DFT results

NbAs2 (C2/m), -3% biaxial strain in the (100) plane / DFT (LDA) / energy relative to the unstrained cell: 28.63 meV/atom / mean in-plane stress, positive in tension: -8.925 GPa
tungsten aluminum oxide (WAlO4) (C2/m), +2% equibiaxial strain in (001) / PET-OMAD-S+D3(BJ) (machine-learned potential) / energy relative to the unstrained cell: 8.585 meV/atom / mean in-plane stress, positive in tension: 7.110 GPa
AuAsS (Pca21), +3% biaxial strain in the (001) plane, other dimensions held / HSE06+D3 (remark: doubtful: two programs disagree under rev-vdW-DF2) / energy relative to the unstrained cell: 13.04 meV/atom
CuAgZnGeS4 (I-4), sheared by +3.38% between the [110] and [001] axes / DFT (r2SCAN) / energy relative to the unstrained cell: 2.587 meV/atom / shear stress: 1.230 GPa
Sr2CdGeN (P21/m), -3% equibiaxial strain in (001) / PET-MAD-S 1.6 (machine-learned potential) / energy relative to the unstrained cell: 14.29 meV/atom / mean in-plane stress, positive in tension: -3.118 GPa
Ti5Cu6Al (Immm), +1.6% biaxial strain in the (010) plane, other dimensions held / EAM (force field) (remark: doubtful: it relaxed to a cell whose proportions differ from the given one's by over 8%) / energy relative to the unstrained cell: 4.578 meV/atom / mean in-plane stress, positive in tension: 3.035 GPa
cubic CdSe (F-43m), +1.2% equibiaxial strain in (110) / PBEsol+D3(BJ) / energy relative to the unstrained cell: 1.942 meV/atom / mean in-plane stress, positive in tension: 0.955 GPa
CsKWO2F4 (Cm), +1.5% equibiaxial strain in (001) / DFT (PBEsol) / energy relative to the unstrained cell: 0.875 meV/atom / mean in-plane stress, positive in tension: 0.526 GPa
delta-GaSe (P63mc), +1% uniaxial strain along [1-100] / PET-OMat-S+D3(BJ) (machine-learned potential) / energy relative to the unstrained cell: 0.639 meV/atom / uniaxial stress, positive in tension: 0.825 GPa
Hg2TeS (P1), +3.6% axial strain in the [100] direction / DFT (PBEsol) / energy relative to the unstrained cell: 2.140 meV/atom / uniaxial stress, positive in tension: 0.698 GPa
Ca4Si2Se7S (Pm), +0.8% biaxial strain in the (100) plane / DFT (r2SCAN) / energy relative to the unstrained cell: 0.632 meV/atom / mean in-plane stress, positive in tension: 0.485 GPa
4H-SnS2, sheared by +1.12% between the [1-100] and [0001] axes / r2SCAN+D3(BJ) / energy relative to the unstrained cell: 0.087 meV/atom / shear stress: 0.106 GPa
YBiO2I2 (P4mm), +3% equibiaxial strain in (001) / DFT (LDA) / energy relative to the unstrained cell: 16.99 meV/atom / mean in-plane stress, positive in tension: 3.872 GPa
magnesium zinc oxide (MgZn2O3) (I4/mmm), +1.6% biaxial strain in (001), no Poisson relaxation / DFT (PBEsol) / energy relative to the unstrained cell: 5.338 meV/atom / mean in-plane stress, positive in tension: 5.673 GPa
orthorhombic CdP2, -1% axial strain in the [010] direction / PBEsol+D3 / energy relative to the unstrained cell: 0.428 meV/atom / uniaxial stress, positive in tension: -0.617 GPa
wurtzite ZnTe (P63mc), -1.2% equibiaxial strain in (10-10) / DFT (PBEsol) / energy relative to the unstrained cell: 2.407 meV/atom / mean in-plane stress, positive in tension: -1.163 GPa
gold aluminum sulfide (AuAlS2) (C2/c), +0.75% equibiaxial strain in (001) / PBEsol+D3 / energy relative to the unstrained cell: 0.844 meV/atom / mean in-plane stress, positive in tension: 1.063 GPa
Si (Ia-3), -1.5% uniaxial strain along [001] / r2SCANh / energy relative to the unstrained cell: 2.410 meV/atom / uniaxial stress, positive in tension: -2.807 GPa
Hf4BC3 (Pm-3m), +2.4% axial strain in the [111] direction / PET-MAD-S 1.6 (machine-learned potential) / energy relative to the unstrained cell: 7.720 meV/atom / uniaxial stress, positive in tension: 8.192 GPa
Cs2ZrBr5I (I4mm), +1.6% biaxial strain in (100), no Poisson relaxation / rev-vdW-DF2 / energy relative to the unstrained cell: 1.818 meV/atom / mean in-plane stress, positive in tension: 0.464 GPa
RbTaP2O8 (C2/m), +1.5% uniaxial strain along [001] / SCAN / energy relative to the unstrained cell: 0.231 meV/atom / uniaxial stress, positive in tension: 0.638 GPa
Cu2CdSnSe3Te (Cm), -0.5% biaxial strain in the (010) plane / PET-OMAD-S+D3(BJ) (machine-learned potential) / energy relative to the unstrained cell: 0.347 meV/atom / mean in-plane stress, positive in tension: -0.466 GPa
Y3Tl (Pm-3m), +1.5% biaxial strain in the (111) plane / SevenNet-0 (machine-learned potential) / energy relative to the unstrained cell: 1.825 meV/atom / mean in-plane stress, positive in tension: 0.665 GPa
In2HfSiO7 (Cm), +1.6% axial strain in the [001] direction / DFT (PBEsol) / energy relative to the unstrained cell: 0.989 meV/atom / uniaxial stress, positive in tension: 1.655 GPa
intermetallic CoPtNi3Al5 (I4mm), +3% equibiaxial strain in (001) / CHGNet 0.3.0 (machine-learned potential) / energy relative to the unstrained cell: 9.271 meV/atom / mean in-plane stress, positive in tension: 3.991 GPa
sodium ruthenium fluoride (NaRuF6) (R-3), +0.5% equibiaxial strain in (0001) / PET-OMat-S (machine-learned potential) (remark: doubtful: it relaxed to a cell whose proportions differ from the given one's by over 8%) / energy relative to the unstrained cell: -0.014 meV/atom / mean in-plane stress, positive in tension: 0.053 GPa
strontium calcium bromide (Sr3CaBr8) (I4/mmm), +1.5% axial strain in the [001] direction / r2SCAN+rVV10 / energy relative to the unstrained cell: 1.446 meV/atom / uniaxial stress, positive in tension: 0.946 GPa
intermetallic V2Pd3 (I4/mmm), +3% [110] uniaxial strain, lateral dimensions fixed / MEAM (force field) / energy relative to the unstrained cell: 9.595 meV/atom / uniaxial stress, positive in tension: 6.880 GPa
potassium sodium barium bromide (KNaBa2Br6) (R3), +0.75% equibiaxial strain in (0001) / r2SCAN+SOC / energy relative to the unstrained cell: 0.297 meV/atom / mean in-plane stress, positive in tension: 0.161 GPa
beta-NaS (P63/mmc), +3% equibiaxial strain in (0001) / DFT (LDA) / energy relative to the unstrained cell: 8.204 meV/atom / mean in-plane stress, positive in tension: 2.278 GPa
Be2SSe (P-4m2), +1% biaxial strain in the (100) plane / PET-OMAD-S+D3(BJ) (machine-learned potential) / energy relative to the unstrained cell: 1.821 meV/atom / mean in-plane stress, positive in tension: 1.929 GPa
AlB2N3 (P-4m2), +1.5% biaxial strain in the (001) plane / DFT (PBEsol) / energy relative to the unstrained cell: 5.990 meV/atom / mean in-plane stress, positive in tension: 8.901 GPa